compound & space group & case & theory & remark & result \\
\hline
Ba1 Ir1 Rh1 Sb2 & I$\bar{4}$m2 & recoil-free γ-ray resonance absorption by iridium-193 & r²SCAN+rVV10 & - & isomer shift against Ir metal (Ir) -0.82 mm/s \\
Al1 Fe6 Si1 & P4/mmm & - & r2SCAN & - & states at the Fermi level per eV per atom of its element (Fe 3d) 0.66; states at the Fermi level per eV per atom of its element (Al 3p) 0.21; states at the Fermi level per eV per atom of its element (Si 3p) 0.27 \\
C3 Ga2 Ti5 & R$\bar{3}$m & - & r2SCAN & - & nearest neighbours (Ti–C) 2.07 Å; nearest neighbours (Ti–Ga) 2.82 Å \\
Ca5LaCo6N6 & C222 & - & r2SCAN & - & largest atomic moment 1.38 μB; magnetisation 0.00 T; size of the spin polarisation at Fermi level 0.00 %; lead of parallel spins over the best other order -165 meV per magnetic atom \\
Zr2VC3 & P-3m1 & on the lattice of Ta2VC3 & WC & - & density of states within about 0.2 eV of the Fermi level 0.380 states/eV per atom \\
Cl4 K1 O2 Rb1 Ru1 & I$\bar{4}$m2 & - & PBEsol & doubtful: two programs disagree under PBEsol & lowest optical phonon at the zone centre (negative if imaginary) -117.8 cm⁻¹ \\
Cu2 Ga3 Ni1 Sc2 Zr1 & Amm2 & - & r2SCAN & - & resistivity times mean free path along worst axis 57.6 ×10⁻¹⁶ Ω m² \\
CaBrCl & Cmmm & 1 + 1 superlattice & PBEsol & - & mean electronic relative permittivity 3.064; long-wavelength refractive index (mean over directions) 1.750 \\
C1 Hf1 Mn1 & P$\bar{6}$2m & - & rSCAN & - & density of states within about 0.2 eV of the Fermi level 0.422 states/eV per atom \\
C$_{4}$H$_{5}$N$_{9}$Zn & P2$_{1}$/c & - & r²SCAN+rVV10 shifted to the HSE06 gap & - & onset of direct absorption at 1 per μm 5.68 eV; computed onset above band gap 0.06 eV; onset of direct absorption at 10 per μm 6.60 eV; direct absorption at 589 nm 0.00 per μm; efficiency of an ideal solar cell 0.5 μm thick by direct absorption 0.0 % \\
I4 O2 Rb2 U1 & C2/m & - & r²SCAN+rVV10 & - & volume 36.8 Å³/atom \\
orthorhombic lead zirconium oxide & - & H at an interstitial site & r²SCAN with HSE06 band edges & further charges may be stable & transition level above valence band (+1/-1) 2.94 eV; transition level below conduction band (+1/-1) 0.92 eV \\
hexagonal ZnS(10$\bar{1}$0) on tetragonal BaTiO$_{3}$(100) & - & - & r²SCAN+rVV10 & - & work of separation 0.858 J/m²; shortest distance across 1.90 Å; interface dipole 2.41 eV \\
Ag3 Ge2 Sr1 & C2/m & - & r2SCAN & - & absorption of a small sphere in water (400 to 700 nm) 23 μm²/μm³; absorption of a small sphere in water (700 to 1350 nm) 8.2 μm²/μm³ \\
orthorhombic Pd$_{3}$S(001) on ε-GaSe(0001) & - & - & r²SCAN+rVV10 & - & shortest distance across 2.44 Å \\
Ba1 In1 Pt2 Sn1(010) surface & P2$_{1}$/m & film thickness 7.0 Å & HSE06 & - & work function 3.41 eV \\